At the r2SCAN+rVV10 level, NaTlTe2 (I4/mcm) shows a total magnetic moment per formula unit of 0.00 μB.

At the DFT-r2SCAN level, Hf2AlGe2 (P-3m1) shows a total magnetic moment per formula unit of 0.00 μB.

At the r2SCAN+U level, MnBrCl (Pna21) shows a total magnetic moment per formula unit of 0.00 μB.

At the DFT-r2SCAN level, chalcopyrite copper aluminum disulfide shows a total magnetic moment per formula unit of 0.00 μB.

According to PBEsol+SOC, NiMoCl6 (R-3) has a total magnetic moment per formula unit of 0.00 μB.

At the r2SCAN+U level, Ba7CoV6O21Cl4 (Cmcm) (remark: the magnetic order is undecided) shows a total magnetic moment per formula unit of 3.00 μB.

At the DFT-PBE level, Ti3VCo8 (R3m) (remark: another spin order may be lower) shows a total magnetic moment per formula unit of 3.10 μB.

According to DFT-r2SCAN, ScTi3N4 (I4/mmm) has a total magnetic moment per formula unit of 0.00 μB.

According to DFT-r2SCAN, K5Nd2Te3 (R-3m) (remark: 4f moments left out) has a total magnetic moment per formula unit of 0.00 μB.

At the DFT-r2SCAN level, Sc4CP2 (Pbam) (remark: the magnetic order is undecided) shows a total magnetic moment per formula unit of 1.22 μB.

At the r2SCAN+rVV10 level, FeBi2F8 (C2/m) (remark: other calculations of this phase find no net moment) shows a total magnetic moment per formula unit of 4.00 μB.

At the r2SCAN+rVV10 level, BaGeS3 (P21/c) shows a total magnetic moment per formula unit of 0.00 μB.